First-principles data

With DFT (PBE), we obtain for Mn3Ni4Cu2Al3 in Immm, No. 71 a cell volume V (24 atoms) of 298.1 Å³ and a volume per atom of 12.42 Å³.
With vdW-DF-C09, we obtain for rocksalt ZnO in Fm-3m, No. 225 a cell volume (8 atoms) of 76.94 Å³.
With LAK, we obtain for GaAl2B3N6 in P3m1 a unit cell volume of 101.7 Å³ and a number of atoms in the cell of 12.
Calculations on B5P4Sb in Imm2, No. 44 with GFN1-xTB (tight binding) yield a cell volume (20 atoms) of 254.9 Å³.
With DFT (PBE), we obtain for Y6ScGaN8 in C2/m, No. 12 a cell volume V of 440.7 Å³ and a number of formula units Z of 2.
With r2SCAN+rVV10, we obtain for Cd2ZnTe2Se in Cc, No. 9 a unit cell volume (Z = 4) of 721.2 Å³ and a volume per atom of 30.05 Å³.
With MS2, we obtain for ordered Al0.5Ga0.5As in Cm, No. 8 a unit-cell volume of 551.1 Å³, a number of atoms in the cell of 24 and a volume per atom of 22.96 Å³.
With DFT (PBE), we obtain for Ta4WC4 in I4/m, No. 87 a cell volume V (Z = 2) of 215.5 Å³.
Calculations on UAsTe in P4/nmm, No. 129 with DFT (r2SCAN) yield a unit cell volume of 157.4 Å³ and a number of formula units Z of 2.
Calculations on orthorhombic SiS2 with MACE-MPA-0 (a learned potential that was trained on PBE), at its own relaxed structure and not DFT's yield a cell volume V (Z = 4) of 353.3 Å³.
Calculations on Ti4Ni3Al5 in Amm2, No. 38 with DFT (PBE) yield a conventional cell volume of 347.8 Å³ and a number of formula units Z of 2.
Calculations on Co3GeAl2 in P4/mmm, No. 123 with hybrid DFT (HSE06) yield a cell volume V of 69.72 Å³, a number of atoms in the cell of 6 and a volume per atom of 11.62 Å³.
With vdW-DF2, we obtain for FeSi2 in Cmce, No. 64 a conventional cell volume (Z = 16) of 637.0 Å³.
With DFT (PBE), we obtain for AlInN2 in P4/mmm a volume of the unit cell of 44.15 Å³, a number of formula units Z of 1 and a volume per atom of 11.04 Å³.
Calculations on TaTiAl8 in P2/m, No. 10 with EAM (force field) (remark: doubtful: it relaxed to a cell whose proportions differ from the given one's by over 8%) yield a unit cell volume (10 atoms) of 169.2 Å³.
Calculations on NiRuP in F-43m, No. 216 with DFT (r2SCAN) yield a unit cell volume of 152.8 Å³ and a number of formula units Z of 4.
Calculations on Pb2ZrHfO6 in I4mm with vdW-DF-cx yield a unit cell volume of 286.7 Å³ and a number of formula units Z of 2.
With PBE+D3(BJ), we obtain for ReMoS4 in P-3m1, No. 164 a unit cell volume (Z = 2) of 204.9 Å³ and a volume per atom of 17.08 Å³.
With DFT (r2SCAN), we obtain for Y2Au3Ga6 in P-62m a cell volume of 215.9 Å³ and a number of formula units Z of 1.
With GFN1-xTB (tight binding), we obtain for CoNi2Si6 in I4/mmm, No. 139 (remark: doubtful: it relaxed to a cell whose proportions differ from the given one's by over 8%) a unit cell volume of 262.9 Å³, a number of formula units Z of 2 and a volume per atom of 14.60 Å³.
Calculations on Sr2Ti2Sb2OF2 in I4/mmm, No. 139 with DFT (r2SCAN) yield a unit cell volume of 355.7 Å³, a number of formula units Z of 2 and a volume per atom of 19.76 Å³.
With DFT (PBEsol), we obtain for PbCdZn2Se4 in I-4, No. 82 a conventional cell volume (16 atoms) of 434.9 Å³.
With MACE-MPA-0 (machine-learned potential), we obtain for Ge2ZrTiO6 in R3m, No. 160 a volume of the unit cell (hexagonal axes) of 420.3 Å³, a number of formula units Z of 3 and a volume per atom of 14.01 Å³.
Calculations on ZrMoN2 in P-3m1, No. 164 with DFT (PBE) yield a conventional cell volume (Z = 1) of 44.66 Å³.
Calculations on CsLaTi2S6 in P-6m2, No. 187 with SevenNet-l3i5 (machine-learned potential) yield a cell volume (Z = 1) of 228.1 Å³.
With vdW-DF3-opt1, we obtain for Hf2GaO in R3m, No. 160 a conventional cell volume (hexagonal axes, 12 atoms) of 180.8 Å³.
With HSE06+D3, we obtain for SiF4 in I-43m, No. 217 (remark: doubtful: two programs disagree under rVV10) a unit cell volume (Z = 2) of 159.6 Å³ and a volume per atom of 15.96 Å³.
With BEEF-vdW, we obtain for ZrRh in Cmmm, No. 65 a conventional cell volume (8 atoms) of 144.3 Å³.
Calculations on NiAg in R-3m, No. 166 with MACE-MPA-0 (machine-learned potential) yield a unit-cell volume (hexagonal axes) of 87.18 Å³, a number of formula units Z of 3 and a volume per atom of 14.53 Å³.
With DFT (r2SCAN), we obtain for Li2Pd2Bi in R-3m, No. 166 a unit cell volume (hexagonal axes) of 251.2 Å³, a number of formula units Z of 3 and a volume per atom of 16.75 Å³.
Calculations on SrRuFeP2 in I-4m2 with SCAN yield a cell volume of 173.2 Å³, a number of atoms in the cell of 10 and a volume per atom of 17.32 Å³.
Calculations on Ca3AlO in Pm-3m with vdW-DF-C09 yield a volume of the conventional unit cell of 109.6 Å³, a number of atoms in the cell of 5 and a volume per atom of 21.92 Å³.